Simulation summary

r2SCAN meta-GGA gives a vacant selenium site complexed with aluminum substituting for zinc in ZnSe an E(+3/+1) - E_VBM of 0.41 eV.

DD-RSH-CAM predicts that a vacant oxygen site in Sr6YAl(BO3)6 [No. 148] (site 18f at 0.01 0.26 0.2) has an E(+2/0) - E_VBM of 5.44 eV, an E_CBM - E(+2/0) of 3.45 eV, an E(0/−1) - E_VBM of 7.60 eV, an E_CBM - E(0/−1) of 1.30 eV, an E(−1/−2) - E_VBM of 8.05 eV and an E_CBM - E(−1/−2) of 0.85 eV.

r2SCAN with HSE06 band edges gives a vacant calcium site in Ca2TiO4 [No. 62] (site 4a at 0 0 0) (remark: further charges may be stable) an E(−1/−2) - E_VBM of 2.08 eV and an E_CBM - E(−1/−2) of 3.75 eV.

HSE06 hybrid DFT predicts that iron substituting for zirconium in ZrOS [No. 198] has an E(+2/−1) - E_VBM of 0.48 eV, an E_CBM - E(+2/−1) of 3.06 eV, an E(−1/−2) - E_VBM of 1.90 eV and an E_CBM - E(−1/−2) of 1.64 eV.

HSE06 hybrid DFT predicts that carbon substituting for bismuth in half-Heusler ScNiBi has an E(0/−1) - E_VBM of 0.01 eV and an E_CBM - E(0/−1) of 0.25 eV.

HSE06 hybrid DFT gives Ge on Y's site next to N on O's site in cubic Y2O3 [Ia-3] an E(0/−2) - E_VBM of 4.10 eV and an E_CBM - E(0/−2) of 1.56 eV.

r2SCAN meta-GGA gives selenium substituting for silicon in a-O-Si (33.3 at.% Si, balance O) (mean over sites) (remark: the same calculation in HSE06 failed its lab check; a learned potential made the glass) an E(+2/+1) - E_VBM of -0.21 eV, an E(+1/0) - E_VBM of 0.57 eV and an E(0/−1) - E_VBM of 4.60 eV.

r2SCAN with HSE06 band edges gives a vacant lithium site in LiTaO2 [No. 194] an E(0/−1) - E_VBM of 0.05 eV and an E_CBM - E(0/−1) of 2.64 eV.

r2SCAN with HSE06 band edges predicts that interstitial hydrogen in PtIn6Ge2O9 [No. 225] has an E(+1/−1) - E_VBM of 2.22 eV and an E_CBM - E(+1/−1) of 0.33 eV.

PBE0 predicts that interstitial oxygen complexed with magnesium substituting for silicon in β-Si3N4 [No. 176] (remark: Mg_Si–O_i can rearrange into a lower defect) has an E(−1/−2) - E_VBM of 2.16 eV.

DD-RSH-CAM predicts that N vacancy in Zn2SnSiN4 [Pmn21] (site 2a at 0 0.68 0.33) has an E(+2/+1) - E_VBM of 0.47 eV and an E_CBM - E(+2/+1) of 2.54 eV.

r2SCAN+rVV10 with HSE06 band edges predicts that Y vacancy in Rb2YScTe4 [P2/m] (remark: further charges may be stable) has an E(+1/−2) - E_VBM of 0.67 eV, an E_CBM - E(+1/−2) of 1.10 eV, an E(−2/−3) - E_VBM of 1.02 eV and an E_CBM - E(−2/−3) of 0.74 eV.

HSE06 hybrid DFT predicts that a strontium self-interstitial in Sr2ZrO4 [No. 55] (remark: further charges may be stable) has an E(+2/0) - E_VBM of 4.43 eV and an E_CBM - E(+2/0) of 0.68 eV.

r2SCAN+rVV10 with HSE06 band edges predicts that a vacant tellurium site in MgZnTeSe [No. 160] has an E(+2/0) - E_VBM of 1.08 eV, an E_CBM - E(+2/0) of 1.45 eV, an E(0/−1) - E_VBM of 1.93 eV, an E_CBM - E(0/−1) of 0.60 eV, an E(−1/−2) - E_VBM of 1.95 eV and an E_CBM - E(−1/−2) of 0.59 eV.

r2SCAN+rVV10 with HSE06 band edges predicts that lithium substituting for magnesium in Mg3HgTe4 [No. 215] has an E(+1/0) - E_VBM of 0.30 eV, an E_CBM - E(+1/0) of 1.68 eV, an E(0/−1) - E_VBM of 0.37 eV and an E_CBM - E(0/−1) of 1.61 eV.

HSE06 hybrid DFT gives a vacant fluorine site in BaBiSe2F [No. 129] (remark: By its imaginary polar vibration the perfect crystal would distort at 0 K, and these numbers are for the undistorted form) an E(+1/0) - E_VBM of 1.05 eV and an E_CBM - E(+1/0) of 0.00 eV.

HSE06 hybrid DFT predicts that a selenium-on-zinc antisite in MgZnSe2 [No. 26] has an E(+2/+1) - E_VBM of 0.27 eV, an E_CBM - E(+2/+1) of 2.73 eV, an E(+1/0) - E_VBM of 0.66 eV, an E_CBM - E(+1/0) of 2.33 eV, an E(0/−2) - E_VBM of 1.88 eV and an E_CBM - E(0/−2) of 1.12 eV.

HSE06 hybrid DFT gives magnesium substituting for titanium complexed with fluorine substituting for oxygen in anatase (TiO2) (remark: the host may rearrange around F_O–Mg_Ti(+1)) an E(+1/−1) - E_VBM of 1.05 eV and an E_CBM - E(+1/−1) of 2.59 eV.

r2SCAN with HSE06 band edges predicts that lithium substituting for calcium in aragonite CaCO3 (remark: further charges may be stable) has an E(0/−1) - E_VBM of 1.72 eV and an E_CBM - E(0/−1) of 4.50 eV.

r2SCAN with HSE06 band edges predicts that strontium substituting for silver in Ag2BeSiS4 [No. 82] (site 2c at 0 0.5 0.25) has an E(+1/−1) - E_VBM of 2.96 eV and an E_CBM - E(+1/−1) of 0.42 eV.

DD-RSH-CAM gives tungsten substituting for titanium in tetragonal perovskite BaTiO3 (remark: further charges may be stable; By its imaginary polar vibration the perfect crystal would distort at 0 K, and these numbers are for the undistorted form) an E(+2/+1) - E_VBM of 3.02 eV and an E(+1/0) - E_VBM of 3.54 eV.

r2SCAN with HSE06 band edges predicts that iodine substituting for selenium in BiIrSe [No. 198] (remark: further charges may be stable) has an E(+1/0) - E_VBM of 1.17 eV and an E_CBM - E(+1/0) of 0.01 eV.

r2SCAN with HSE06 band edges predicts that interstitial silicon in α-Al2O3 [No. 167] has an E(+2/0) - E_VBM of 6.02 eV, an E_CBM - E(+2/0) of 2.07 eV, an E(−2/−4) - E_VBM of 8.08 eV and an E_CBM - E(−2/−4) of 0.01 eV.

r2SCAN+rVV10 with HSE06 band edges gives interstitial H in Te4O9 [R-3] (remark: further charges may be stable) an E(+1/−1) - E_VBM of 2.57 eV and an E_CBM - E(+1/−1) of 1.00 eV.

r2SCAN with HSE06 band edges gives a strontium-on-bismuth antisite in SrBi2O6 [No. 162] (remark: further charges may be stable) an E(−2/−3) - E_VBM of 2.56 eV and an E_CBM - E(−2/−3) of 0.21 eV.

r2SCAN meta-GGA gives a vacant nitrogen site complexed with germanium substituting for gallium in GaN an E(+2/+1) - E_VBM of 1.54 eV and an E(+1/0) - E_VBM of 1.91 eV.

HSE06 hybrid DFT gives Bi on Cu's site in BiCuW2O8 [P-1] (remark: further charges may be stable) an E(+2/+1) - E_VBM of 1.46 eV and an E_CBM - E(+2/+1) of 0.89 eV.

DD-RSH-CAM predicts that a vacant fluorine site in SrAgSF [No. 129] (remark: The perfect crystal gains by a distortion that a defect or a carrier set off in another calculation, so it is probably unstable at 0 K, and these numbers are for the undistorted form) has an E(+1/0) - E_VBM of 3.11 eV and an E_CBM - E(+1/0) of 0.01 eV.

r2SCAN meta-GGA predicts that lanthanum substituting for hafnium complexed with indium substituting for hafnium in monoclinic HfO2 (remark: the host may rearrange around In_Hf–La_Hf(+2); the host may rearrange around In_Hf–La_Hf(+1); a lower state of In_Hf–La_Hf(+1) may be missing) has an E(+2/+1) - E_VBM of -0.25 eV.

DD-RSH-CAM gives sulfur substituting for nitrogen in P4ON6 [No. 58] (site 8h at 0.18 0.88 0.3) an E(+1/−1) - E_VBM of 4.50 eV and an E_CBM - E(+1/−1) of 3.23 eV.

r2SCAN with HSE06 band edges predicts that vanadium substituting for scandium in BaSc2Si3O10 [No. 11] (remark: further charges may be stable) has an E(+2/+1) - E_VBM of 1.38 eV, an E_CBM - E(+2/+1) of 5.46 eV, an E(+1/0) - E_VBM of 2.46 eV, an E_CBM - E(+1/0) of 4.38 eV, an E(0/−1) - E_VBM of 4.48 eV and an E_CBM - E(0/−1) of 2.36 eV.

HSE06 hybrid DFT gives tantalum substituting for molybdenum in MoTe2 [No. 187] (site 2h at 1/3 2/3 0.32) (remark: further charges may be stable) an E(0/−1) - E_VBM of 0.26 eV and an E_CBM - E(0/−1) of 1.01 eV.